According to r2SCAN with HSE06 band edges, a H_i center in LiNbAs2O7 in P1 (in the growth that favours it most) has a formation energy (EF = Eg/2) of 0.30 eV.
At the r2SCAN+rVV10 with HSE06 band edges level, a F_Se center in GeSiSe3 in C2/m (site 4i at 0.31 0 0.12, in the growth that favours it most) shows a formation energy (EF = Eg/2) of 1.03 eV.
According to r2SCAN with HSE06 band edges, a La_Sr center in Sr2InTaO6 in I4/m (in the growth that favours it most) (remark: further charges may be stable; The perfect crystal gains by a distortion that a defect or a carrier set off in another calculation, so it is probably unstable at 0 K, and these numbers are for the undistorted form) has a formation energy (EF = Eg/2) of -0.37 eV.
At the r2SCAN with HSE06 band edges level, a Mg_Sr center in Sr2MgTeO6 in C2/m (in the growth that favours it most) shows a formation energy (EF = Eg/2) of 1.58 eV.
At the r2SCAN with HSE06 band edges level, interstitial H in Sr4AlNbO8 in P21/c (in the growth that favours it most) shows a formation energy (EF = Eg/2) of 0.18 eV.
At the r2SCAN+rVV10 with HSE06 band edges level, Li on Hg's site in CsLiHgTe2 in I-4m2 (in the growth that favours it most) (remark: further charges may be stable) shows a formation energy (EF = Eg/2) of -0.06 eV.
At the r2SCAN+rVV10 with HSE06 band edges level, a Sn_Sb center in chalcostibite-type copper antimony diselenide (in the growth that favours it most) shows a formation energy (EF = Eg/2) of 0.28 eV.
According to r2SCAN+rVV10 with HSE06 band edges, a V_Se center in olivine-type Ca2SiSe4 (site 8d at 0.17 0.54 0.26, in the growth that favours it most) (remark: further charges may be stable) has a formation energy (EF = Eg/2) of 2.31 eV.